Calculated properties

- a-(Zr0.9Ti0.1)O2: r2SCAN+rVV10 (remark: a learned potential made the glass) vibrational entropy at 300 K 2.20 k_B per atom, ZPE 69.2 meV per atom
- a-SiC0.176N0.176 (2.398 g/cc): r2SCAN+rVV10 (remark: a learned potential made the glass) vibrational entropy at 300 K 1.95 k_B per atom, ZPE 76.9 meV per atom